[HSE06 hybrid DFT] glassy Al0.41Si0.38Y0.21O1.69 (remark: a learned potential made the glass): calculated energy gap including band tails = 5.652 eV
[HSE06 hybrid DFT] glassy Al0.43Si0.39Y0.18O1.695 (remark: a learned potential made the glass): calculated energy gap including band tails = 5.831 eV
[HSE06 hybrid DFT] glassy SiYOxNy (Si:Y = 56:44, O:N = 84:16) (remark: a learned potential made the glass): calculated energy gap including band tails = 5.006 eV
[HSE06 hybrid DFT] amorphous Si79Al21 oxynitride with 33% N (remark: a learned potential made the glass): calculated energy gap including band tails = 4.812 eV
[r2SCAN meta-GGA] amorphous Si59Al41 oxynitride with 39% N (remark: a learned potential made the glass): calculated energy gap including band tails = 3.296 eV
[HSE06 hybrid DFT] amorphous Si85Y15 oxide (remark: a learned potential made the glass): calculated energy gap including band tails = 6.151 eV
[HSE06 hybrid DFT] glassy SiAlOxNy (Si:Al = 87:13, O:N = 71:29) (remark: a learned potential made the glass): calculated energy gap including band tails = 4.821 eV